Computed values

tetragonal AgRa2ReS5O [#107] | PET-MAD-S 1.6 (machine-learned potential) | highest zone-centre vibration of the computed cell: 745.2 cm⁻¹ | energy of mixing from AgRa2ReO6 and AgRa2ReS6 in the Fm-3m structure: -18.93 meV/atom